1. monoclinic CaMgPtGa (space group C2/m): r²SCAN 5d orbital population per Pt atom (occupied states) 9.3, mean energy of the filled platinum 5d states measured from the Fermi level -3.49 eV, 4s orbital population per Ga atom (occupied states) 1.4, mean energy of the filled gallium 4s states measured from the Fermi level -6.25 eV, 4p orbital population per Ga atom (occupied states) 2.5, mean energy of the filled gallium 4p states measured from the Fermi level -2.90 eV
2. hexagonal PaHBr2 (space group P6_3/mmc): r²SCAN+rVV10 4p orbital population per Br atom (occupied states) 5.1, mean energy of the filled bromine 4p states measured from the Fermi level -5.28 eV